Computed values

Compound  Space group  System  Method  Remark  Result
RbKGeI4  I4mm  -  r2SCAN+rVV10  -  E_above_hull 54 meV per atom; crystal binding energy relative to isolated atoms 2.73 eV atom⁻¹; mass per unit volume 3.91 g cm⁻³; formation energy with SOC -1.051 eV atom⁻¹
In<sub>4</sub>AuIrCaSr  No. 1  +2% biaxial (001) strain at constant perpendicular cell length  DFT-PBEsol  -  DOS within ~0.4 eV of E<sub>F</sub> 0.475 states/eV per atom; strain energy per atom 8.134 meV per atom; average in-plane stress (σ<sub>xx</sub> + σ<sub>yy</sub>)/2 (tensile > 0) 2.651 GPa
Ga<sub>9</sub>Pd<sub>2</sub>Y<sub>3</sub>  No. 71  -  DFT (r2SCAN)  -  L* 83; a* value 0.00; yellowness (b*) 3; CIELAB chroma 3
MoAgRb<sub>2</sub>Br<sub>6</sub>  No. 166  -  r2SCAN+U+rVV10  -  minimum Mo–Br interatomic distance 2.61 Å; minimum Ag–Br interatomic distance 2.78 Å; minimum Rb–Br interatomic distance 3.71 Å
Ru2CuAl6  P-3m1  -  DFT-PBEsol  -  lowest ω<sub>opt</sub>(Γ) (< 0 if imaginary) 59.76 cm^-1; phonon-limited basal-plane resistivity at 300 K 21.45 μΩ-cm; phonon-limited resistivity along the c axis at 300 K 31.42 μΩ-cm; electron-phonon interaction constant lambda 0.627; electronic mean free path ℓ at 300 K 5.433 nm
SnRhSm  No. 189  zinc dissolved at low concentration  DFT (r2SCAN)  it replaces Sn  solution energy referenced to the solute chemical potential at saturation 0.04 eV; volume change -6.5 Å³ per solute atom
Nb6CrRh  I4/mmm  -  DFT (r2SCAN)  -  formation energy from the elements -0.06 eV atom⁻¹
Zn<sub>5</sub>MgSe<sub>2</sub>Te<sub>4</sub>  No. 156  +0.75% uniaxial strain parallel to [1-100]  hybrid DFT (HSE06)  -  mean ε<sub>trans</sub> -0.214 %
Nb<sub>5</sub>Si<sub>3</sub> (pentaniobium trisilicide)  No. 140  at T = 600 K  DFT (r2SCAN)  metallic, and in good metals electrons carry most of the heat; by r2SCAN, their part is 29 W/(m K) at 300 K; the lattice part leaves out scattering by electrons, so may be too high  single-grain lattice thermal conductivity κ<sub>l</sub> (a axis, 100 nm grain) 4.3 W/(m·K); single-grain lattice thermal conductivity κ<sub>l</sub> (b axis, 100 nm grain) 4.3 W/(m·K); intragranular κ<sub>lat</sub> along the c axis (grain size 100 nm) 4.7 W/(m·K)
wurtsalt ZrZnN<sub>2</sub>  -  Li<sub>Zn</sub>, Δμ from equilibrium with the host's decomposition products  r2SCAN with HSE06 band edges  -  formation energy with the Fermi level at midgap 0.69 eV
W<sub>3</sub>Ta<sub>2</sub>CN<sub>4</sub>  No. 156  -  AM05  -  calculated E<sub>gap</sub> 0.00 eV
FeCl2  C2/m  -  r2SCAN+U+rVV10  -  average iron spin moment with its induced spin polarisation included 4 μ_B